Computed values

Compound, Symmetry, Theory, Mean electron effective mass [m_e]
rhombohedral AuBa2N, R3m, rMGGAC, 0.39